DFT results

| crystal | space group | case | method | remark | result |
|---|---|---|---|---|---|
| Cs3Ho2Br9 | R-3c, No. 167 | T = 300 K | r2SCAN+rVV10 | - | phononic part of the thermal conductivity for heat flow along the crystallographic a axis 0.29 W/m·K; phonon thermal conductivity along b 0.29 W/m·K; κph ∥ c 0.35 W/m·K |
| MgS | P63mc, No. 186 | T = 300 K | DFT (r2SCAN) | - | κL 29 W/m·K; isotope-pure lattice thermal conductivity (LTC) 31 W/m·K; κ_lat (grain size 100 nm) 16 W/m·K; lattice thermal diffusivity αL 18 mm²/s; CV 1.60 MJ/(m³ K); heat-capacity-weighted anharmonic phonon linewidth as a percentage of frequency 0.64 |
| K2Ge(IO3)6 | R-3, No. 148 | T = 600 K | DFT (r2SCAN) | - | κL 1.1 W/m·K; isotope-pure lattice thermal conductivity (LTC) 1.1 W/m·K; κ_lat (grain size 100 nm) 1.0 W/m·K; lattice thermal diffusivity αL 0.43 mm²/s; CV 2.52 MJ/(m³ K); heat-capacity-weighted anharmonic phonon linewidth as a percentage of frequency 5.6 |
| Ba2La2CoTe2O12 | R-3, No. 148 | T = 300 K | r2SCAN+U | - | phononic part of the thermal conductivity for heat flow along the crystallographic a axis 2.6 W/m·K; phonon thermal conductivity along b 2.6 W/m·K; κph ∥ c 2.2 W/m·K |
| Mn3CrO6 | R-3 | at 600 K | r2SCAN+U | - | phononic part of the thermal conductivity for heat flow along the crystallographic a axis 3.8 W/m·K; phonon thermal conductivity along b 3.8 W/m·K; κph ∥ c 3.7 W/m·K |
| SrAl2Se2S2 | Cccm, No. 66 | T = 300 K | r2SCAN+rVV10 | - | phononic part of the thermal conductivity for heat flow along the crystallographic a axis 4.3 W/m·K; phonon thermal conductivity along b 2.2 W/m·K; κph ∥ c 1.9 W/m·K |
| orthorhombic Pb2Sb2O7 | Ima2, No. 46 | T = 300 K | DFT (r2SCAN) | - | κL 1.7 W/m·K; isotope-pure lattice thermal conductivity (LTC) 1.7 W/m·K; κ_lat (grain size 100 nm) 1.4 W/m·K; lattice thermal diffusivity αL 0.71 mm²/s; CV 2.35 MJ/(m³ K); heat-capacity-weighted anharmonic phonon linewidth as a percentage of frequency 3.2 |
| HfVBr6 | P-31m, No. 162 | T = 300 K | r2SCAN+U+rVV10 | - | phononic part of the thermal conductivity for heat flow along the crystallographic a axis 0.61 W/m·K; phonon thermal conductivity along b 0.61 W/m·K; κph ∥ c 7.0 W/m·K |
| Zn2MnTeO6 | C2/c | at 600 K | r2SCAN+U | - | phononic part of the thermal conductivity for heat flow along the crystallographic a axis 3.5 W/m·K; phonon thermal conductivity along b 4.5 W/m·K; κph ∥ c 5.1 W/m·K |
| BaGd2S4 | Pnma, No. 62 | T = 600 K | r2SCAN+rVV10 | - | phononic part of the thermal conductivity for heat flow along the crystallographic a axis 1.1 W/m·K; phonon thermal conductivity along b 2.4 W/m·K; κph ∥ c 1.4 W/m·K |
| SrAl2Te4 | I422, No. 97 | T = 300 K | r2SCAN+rVV10 | - | κL 1.7 W/m·K; isotope-pure lattice thermal conductivity (LTC) 1.7 W/m·K; κ_lat (grain size 100 nm) 1.3 W/m·K; lattice thermal diffusivity αL 1.4 mm²/s; CV 1.18 MJ/(m³ K); heat-capacity-weighted anharmonic phonon linewidth as a percentage of frequency 1.4 |
| ε-FeSi-type NiSi | - | T = 600 K | DFT (r2SCAN) | metallic, and in good metals electrons carry most of the heat; by r2SCAN, their part is 21 W/(m K) at 300 K; the lattice part leaves out scattering by electrons, so may be too high | κL 1.8 W/m·K; isotope-pure lattice thermal conductivity (LTC) 1.8 W/m·K; κ_lat (grain size 100 nm) 1.7 W/m·K; lattice thermal diffusivity αL 0.50 mm²/s; CV 3.61 MJ/(m³ K); heat-capacity-weighted anharmonic phonon linewidth as a percentage of frequency 6.6 |